r²SCAN gives AcSn$_{4}$ [Cmmm] a net magnetic moment of 0.00 μB per formula unit. r2SCAN+U+rVV10 predicts that scheelite-type EuMoO$_{4}$ has a net magnetic moment of 7.00 μB per formula unit. HISS gives MgV$_{2}$Te$_{4}$ [C2/m] (remark: another spin order may be lower) a net magnetic moment of 4.00 μB per formula unit. r²SCAN predicts that PtIn31S32 [P1] (remark: the magnetic order is undecided) has a net magnetic moment of 1.00 μB per formula unit. WC predicts that FeTe [Fm-3m] (remark: not the ground state) has a net magnetic moment of 2.64 μB per formula unit. r²SCAN predicts that Ti$_{5}$Ir [Cmmm] has a net magnetic moment of 0.00 μB per formula unit. GGA-PBEsol gives Fe$_{3}$CoPd$_{2}$ [P3m1] (remark: doubtful: the run may have ended in a false, metastable or unconverged electronic or spin state; another spin order may be lower) a net magnetic moment of 7.95 μB per formula unit. r²SCAN predicts that SrYSc2Si2S2 [Pmmn] has a net magnetic moment of 0.00 μB per formula unit. r2SCAN+rVV10 gives Co$_{2}$O$_{2}$(OH)$_{2}$·H$_{2}$O [P1] a net magnetic moment of 0.00 μB per formula unit. r2SCAN+D3 gives C$_{2}$HN$_{3}$Cl$_{4}$ [P1] a net magnetic moment of 0.00 μB per formula unit. WC predicts that RuCo [R-3m] (remark: not the ground state) has a net magnetic moment of 0.83 μB per formula unit. r²SCAN predicts that BaCePb [P4/nmm] has a net magnetic moment of 2.03 μB per formula unit.